Compound; Space group; System; Functional; Result
C₁₀H₁₁NO₂S; P1̄; -; r2SCAN+rVV10; VB1–VB2 splitting 0.07 eV
CuAu-ordered GaAlAs₂; P4̄m2; p-type transport; PBEsol on HSE06 bands+SOC; ħω_max 48 meV
cesium vanadium nitride (CsVN₂); Fd3̄m; -; r²SCAN; "r2SCAN full-QHA average linear CTE at 300 K 2.6 ppm/K; absolute ratio of negative- to positive-Grüneisen mode contributions to thermal expansion at 300 K, calculated with r²SCAN 48 %"
CuSnSeF; P4/nmm; -; r2SCAN shifted to the HSE06 gap; "calculated onset–gap separation (E_onset − E_gap) 0.79 eV; lowest photon energy with direct absorption coefficient α_dir ≥ 10 μm⁻¹ 2.17 eV; direct absorption coefficient at 589 nm 2.5 per μm; limiting efficiency of a 0.5-micrometre-thick solar cell based on the direct absorption spectrum 11.8 %"